crystal & symmetry & method & result \\
\hline
Ca3BiBr3 & Pm-3m & r2SCAN+rVV10 & average QTAIM charge of Ca 1.49 e; average QTAIM charge of Bi -1.93 e; average QTAIM charge of Br -0.85 e \\
KSeF5 & No. 62 & r2SCAN & average QTAIM charge of K 0.93 e; average QTAIM charge of Se 2.42 e; average QTAIM charge of F -0.67 e \\
Sc2CrMn3 & No. 5 & r2SCAN & average QTAIM charge of Sc 1.42 e; average QTAIM charge of Cr -0.53 e; average QTAIM charge of Mn -0.77 e \\
C24H40O6 & P-1 & r2SCAN+rVV10 & average QTAIM charge of C 0.22 e; average QTAIM charge of H 0.05 e; average QTAIM charge of O -1.19 e \\